First-principles data

Nb2Au [Fmmm]; r2SCAN meta-GGA; C44: 57.1 GPa; C55: 93.7 GPa; C66: 32.3 GPa
SrCaLaBiO6 [Pc]; r2SCAN meta-GGA; C11: 194 GPa; C12: 93.5 GPa; C13: 78.2 GPa; C22: 201 GPa; C23: 75.8 GPa; C33: 186 GPa
Ag2CdSnSe2S2 [C2]; r2SCAN+rVV10; C44: 19.4 GPa; C55: 11.7 GPa; C66: 18.1 GPa; C15: -2.6 GPa; C25: 0.3 GPa; C35: 5.5 GPa
C8H20N14Ni [P-1]; r2SCAN+rVV10; C24: -3.6 GPa; C25: -4.3 GPa; C26: -11.2 GPa; C34: -5.8 GPa; C35: -5.6 GPa; C36: 0.3 GPa